{"formula": "Zr2Co4SnGe", "sg": "R-3m", "xc": "r2SCAN", "heat of formation [eV per atom]": -0.40}
{"formula": "trigonal GaLaBr", "sg": "P-3m1", "xc": "r2SCAN+rVV10", "heat of formation [eV per atom]": -1.51}
{"formula": "Ta2Si2N5", "sg": "P-6m2", "xc": "r2SCAN+rVV10", "heat of formation [eV per atom]": -1.26}
{"formula": "tetragonal AgCs2I7", "sg": "I4/mmm", "xc": "PBEsol", "heat of formation [eV per atom]": -0.66}
{"formula": "NaCaAu", "sg": "F-43m", "xc": "r2SCAN", "heat of formation [eV per atom]": -0.43}
{"formula": "hexagonal BaNaP", "sg": "P-62m", "xc": "HSE06", "heat of formation [eV per atom]": -0.90}
{"formula": "Ta2Ni3Ge", "sg": "P63/mmc", "xc": "r2SCAN", "heat of formation [eV per atom]": -0.37}
{"formula": "monoclinic NbLi2O3", "sg": "C2/m", "xc": "r2SCAN", "heat of formation [eV per atom]": -2.54}
{"formula": "Li2PtP", "sg": "P63/mmc", "xc": "PBEsol", "heat of formation [eV per atom]": -0.73}
{"formula": "cubic RuPdGe", "sg": "F-43m", "xc": "PBEsol", "heat of formation [eV per atom]": -0.14}
{"formula": "In2AlSbAs2", "sg": "I-4m2", "xc": "PBE", "heat of formation [eV per atom]": -0.24}
{"formula": "trigonal TiSiC2", "sg": "P3m1", "xc": "LDA", "heat of formation [eV per atom]": -0.09}
{"formula": "monoclinic Fe2SrS3", "sg": "Pm", "xc": "r2SCAN", "heat of formation [eV per atom]": -1.15}
{"formula": "LaTc2C2", "sg": "I4/mmm", "case": "no spin", "xc": "r2SCAN", "heat of formation [eV per atom]": -0.02}
{"formula": "NaPdSe", "sg": "Pbam", "xc": "r2SCAN", "heat of formation [eV per atom]": -0.66}
{"formula": "trigonal HfP2S2", "sg": "P-3m1", "xc": "r2SCAN+rVV10", "heat of formation [eV per atom]": -1.00}